First-principles data

At the r2SCAN+U level, LaMoO$_{3}$ (Pnma, No. 62) (temperature: 300) (remark: without scattering by spins) shows a lattice thermal conductivity along the most conductive direction at 300 K (BTE, r2SCAN+U) of 5.37 W/(m·K), a κ$_{l}$,avg (300 K, isotopically pure, BTE, r²SCAN+U) of 5.28 W/(m·K), a BTE-calculated LTC along the a axis at 300 K using r2SCAN+U of 5.30 W/(m·K), a lattice contribution to the thermal conductivity along b at 300 K (Peierls–Boltzmann equation, r2SCAN with a Hubbard U correction) of 5.01 W/(m·K) and a κ$_{L}$ along c at 300 K (r2SCAN+U, phonon BTE) of 5.37 W/(m·K).